Calculated properties

Within r2SCAN, Ca2 Pd3 Zn1 (R-3m, rhombohedral) is found to have a partial DOS of Ca 3d states at E_F per eV and Ca atom of 0.22, a partial DOS of Pd 4d states at E_F per eV and Pd atom of 0.11 and a partial DOS of Zn 3d states at E_F per eV and Zn atom of 0.008.
Within r2SCAN, Ni7P4 (P-6m2) is found to have a partial DOS of Ni 3d states at E_F per eV and Ni atom of 0.69 and a partial DOS of P 3p states at E_F per eV and P atom of 0.42.
Within r2SCAN, Co5 Ga3 Mn2 (R-3m, rhombohedral) is found to have a partial DOS of Mn 3d states at E_F per eV and Mn atom of 0.41, a partial DOS of Co 3d states at E_F per eV and Co atom of 0.55, a partial DOS of Ga 4s states at E_F per eV and Ga atom of 0.020 and a partial DOS of Ga 4p states at E_F per eV and Ga atom of 0.18.
Co6 Fe1 (R-3m, rhombohedral) was studied in r2SCAN, where its partial DOS of Fe 3d states at E_F per eV and Fe atom equals 0.46 and its partial DOS of Co 3d states at E_F per eV and Co atom equals 0.86.
Cu1 Ga6 La1 (P4/mmm, tetragonal) was studied in r2SCAN, where its partial DOS of La 5d states at E_F per eV and La atom equals 0.22, its partial DOS of La 4f states at E_F per eV and La atom equals 0.13, its partial DOS of Cu 3d states at E_F per eV and Cu atom equals 0.033, its partial DOS of Ga 4s states at E_F per eV and Ga atom equals 0.043 and its partial DOS of Ga 4p states at E_F per eV and Ga atom equals 0.13.
Within r2SCAN, Nb12 Sn3 W1 (Pmmm, orthorhombic) is found to have a partial DOS of Nb 4d states at E_F per eV and Nb atom of 0.94, a partial DOS of W 5d states at E_F per eV and W atom of 0.34, a partial DOS of Sn 5s states at E_F per eV and Sn atom of 0.025 and a partial DOS of Sn 5p states at E_F per eV and Sn atom of 0.16.
Ag1 Er1 Mg1 (P-62m, hexagonal) was studied in r2SCAN, where its partial DOS of Er 5d states at E_F per eV and Er atom equals 1.34 and its partial DOS of Ag 4d states at E_F per eV and Ag atom equals 0.051.
Within r2SCAN, Ca3 Pd4 Sr3 (Amm2, orthorhombic) is found to have a partial DOS of Sr 4d states at E_F per eV and Sr atom of 0.33, a partial DOS of Ca 3d states at E_F per eV and Ca atom of 0.18 and a partial DOS of Pd 4d states at E_F per eV and Pd atom of 0.054.
Y3Mg2Ag3 (Immm) was studied in r2SCAN, where its partial DOS of Y 4d states at E_F per eV and Y atom equals 0.84 and its partial DOS of Ag 4d states at E_F per eV and Ag atom equals 0.052.
Within r2SCAN, Ag2 Ca3 Mg1 (P4/mmm, tetragonal) is found to have a partial DOS of Ca 3d states at E_F per eV and Ca atom of 0.87 and a partial DOS of Ag 4d states at E_F per eV and Ag atom of 0.030.
Zr2PdH2 (I4/mmm) was studied in r2SCAN, where its partial DOS of Zr 4d states at E_F per eV and Zr atom equals 1.28, its partial DOS of Pd 4d states at E_F per eV and Pd atom equals 0.35 and its partial DOS of H 1s states at E_F per eV and H atom equals 0.046.
Within r2SCAN, BaTl3 (Cmcm) is found to have a partial DOS of Ba 5d states at E_F per eV and Ba atom of 0.58, a partial DOS of Tl 6s states at E_F per eV and Tl atom of 0.062 and a partial DOS of Tl 6p states at E_F per eV and Tl atom of 0.44.
Mo1 P2 Pd1 (P63/mmc, hexagonal) was studied in r2SCAN, where its partial DOS of Mo 4d states at E_F per eV and Mo atom equals 0.38, its partial DOS of Pd 4d states at E_F per eV and Pd atom equals 0.19 and its partial DOS of P 3p states at E_F per eV and P atom equals 0.13.
Within r2SCAN, Cu1 La2 N1 Si1 (P21/m, monoclinic) is found to have a partial DOS of La 5d states at E_F per eV and La atom of 0.58, a partial DOS of La 4f states at E_F per eV and La atom of 0.039, a partial DOS of Cu 3d states at E_F per eV and Cu atom of 0.10, a partial DOS of Si 3p states at E_F per eV and Si atom of 0.30 and a partial DOS of N 2p states at E_F per eV and N atom of 0.062.
Within r2SCAN, Mg2Pd2Al3 (C2/m) is found to have a partial DOS of Pd 4d states at E_F per eV and Pd atom of 0.10 and a partial DOS of Al 3p states at E_F per eV and Al atom of 0.32.
V12Sn3Bi (Pmmm) was studied in r2SCAN, where its partial DOS of V 3d states at E_F per eV and V atom equals 1.00, its partial DOS of Sn 5s states at E_F per eV and Sn atom equals 0.009, its partial DOS of Sn 5p states at E_F per eV and Sn atom equals 0.097, its partial DOS of Bi 6s states at E_F per eV and Bi atom equals 0.006 and its partial DOS of Bi 6p states at E_F per eV and Bi atom equals 0.066.
Pd4 Sc4 Y3 (Immm, orthorhombic) was studied in r2SCAN, where its partial DOS of Y 4d states at E_F per eV and Y atom equals 1.19, its partial DOS of Sc 3d states at E_F per eV and Sc atom equals 1.06 and its partial DOS of Pd 4d states at E_F per eV and Pd atom equals 0.12.
C36 TiCr2 (P63/mmc) was studied in r2SCAN, where its partial DOS of Ti 3d states at E_F per eV and Ti atom equals 0.31 and its partial DOS of Cr 3d states at E_F per eV and Cr atom equals 0.54.
Fe2NiIr5 (I4/mmm) was studied in r2SCAN, where its partial DOS of Fe 3d states at E_F per eV and Fe atom equals 0.37, its partial DOS of Ni 3d states at E_F per eV and Ni atom equals 0.68 and its partial DOS of Ir 5d states at E_F per eV and Ir atom equals 0.88.
ZnGaAl (I4mm) was studied in r2SCAN, where its partial DOS of Zn 3d states at E_F per eV and Zn atom equals 0.013, its partial DOS of Ga 4s states at E_F per eV and Ga atom equals 0.12, its partial DOS of Ga 4p states at E_F per eV and Ga atom equals 0.28 and its partial DOS of Al 3p states at E_F per eV and Al atom equals 0.26.
Within r2SCAN, TaNiIr (Cmcm) is found to have a partial DOS of Ta 5d states at E_F per eV and Ta atom of 0.48, a partial DOS of Ni 3d states at E_F per eV and Ni atom of 0.70 and a partial DOS of Ir 5d states at E_F per eV and Ir atom of 0.22.
Within r2SCAN, Ir3 La2 Si5 (Ibam, orthorhombic) is found to have a partial DOS of La 5d states at E_F per eV and La atom of 0.41, a partial DOS of La 4f states at E_F per eV and La atom of 0.073, a partial DOS of Ir 5d states at E_F per eV and Ir atom of 0.33 and a partial DOS of Si 3p states at E_F per eV and Si atom of 0.24.
Mn1 Zr5 (Cmmm, orthorhombic) was studied in r2SCAN, where its partial DOS of Zr 4d states at E_F per eV and Zr atom equals 0.54 and its partial DOS of Mn 3d states at E_F per eV and Mn atom equals 0.36.
Within r2SCAN, Mn6Ni16Si7 G-phase is found to have a partial DOS of Mn 3d states at E_F per eV and Mn atom of 0.41, a partial DOS of Ni 3d states at E_F per eV and Ni atom of 0.55 and a partial DOS of Si 3p states at E_F per eV and Si atom of 0.35.
Mo1 V2 (Fmmm, orthorhombic) was studied in r2SCAN, where its partial DOS of V 3d states at E_F per eV and V atom equals 1.10 and its partial DOS of Mo 4d states at E_F per eV and Mo atom equals 0.46.
Bi2 Pd9 Te1 (P4/mmm, tetragonal) was studied in r2SCAN, where its partial DOS of Pd 4d states at E_F per eV and Pd atom equals 0.73, its partial DOS of Bi 6s states at E_F per eV and Bi atom equals 0.078, its partial DOS of Bi 6p states at E_F per eV and Bi atom equals 0.81, its partial DOS of Te 5s states at E_F per eV and Te atom equals 0.064 and its partial DOS of Te 5p states at E_F per eV and Te atom equals 1.54.
Within r2SCAN, Ga1 Sc2 Si2 (P4/mbm, tetragonal) is found to have a partial DOS of Sc 3d states at E_F per eV and Sc atom of 0.42, a partial DOS of Ga 4s states at E_F per eV and Ga atom of 0.10, a partial DOS of Ga 4p states at E_F per eV and Ga atom of 0.097 and a partial DOS of Si 3p states at E_F per eV and Si atom of 0.13.
Within r2SCAN, Hf1 Ru2 Zn1 (P4/mmm, tetragonal) is found to have a partial DOS of Hf 5d states at E_F per eV and Hf atom of 0.34, a partial DOS of Ru 4d states at E_F per eV and Ru atom of 1.14 and a partial DOS of Zn 3d states at E_F per eV and Zn atom of 0.053.